DFT results

* cubic W4LaO12 [Im-3m, #229]: r2SCAN+U sizes of spin moments (with spin-orbit coupling, W) 0.19 μB, net spin moment (with spin-orbit coupling) 1.42 μB per formula unit
* cubic ReFr2I6 [Fm-3m, #225]: r2SCAN+rVV10 sizes of spin moments (with spin-orbit coupling, Re) 2.07 μB
* tetragonal Zn2Au4Mn [I4/mmm, #139]: r2SCAN sizes of spin moments (with spin-orbit coupling, Mn) 4.11 μB
* trigonal PuAcPbO6 [P-31c, #163]: r2SCAN+U sizes of spin moments (with spin-orbit coupling, Pu) 1.14 μB
* Sr2YIrO6 [P21/c]: r2SCAN sizes of spin moments (with spin-orbit coupling, Ir) 0.75 μB, net spin moment (with spin-orbit coupling) 1.75 μB per formula unit
* K2LiPuBr6 [P21/c]: r2SCAN+rVV10 sizes of spin moments (with spin-orbit coupling, Pu) 4.63 μB, net spin moment (with spin-orbit coupling) 4.85 μB per formula unit
* Au2TiAl [P4/mmm]: r2SCAN sizes of spin moments (with spin-orbit coupling, Ti) 0.87 μB, net spin moment (with spin-orbit coupling) 1.11 μB per formula unit
* tetragonal TaSnNiO6 [P42nm, #102]: r2SCAN+U sizes of spin moments (with spin-orbit coupling, Ni) 1.14 μB, net spin moment (with spin-orbit coupling) 1.00 μB per formula unit
* monoclinic NpCsTe2Cl [P21/m, #11]: r2SCAN+rVV10 sizes of spin moments (with spin-orbit coupling, Np) 2.89 μB
* tetragonal Bi5InLa8 [I-4, #82]: r2SCAN+rVV10 sizes of spin moments (with spin-orbit coupling, La) 0.20 μB, net spin moment (with spin-orbit coupling) 3.62 μB per formula unit
* RbNpCl6 [P-31c]: r2SCAN+rVV10 sizes of spin moments (with spin-orbit coupling, Np) 1.92 μB
* tetragonal PaP2S6 [P42/m, #84]: r2SCAN+rVV10 sizes of spin moments (with spin-orbit coupling, Pa) 0.85 μB, net spin moment (with spin-orbit coupling) 0.93 μB per formula unit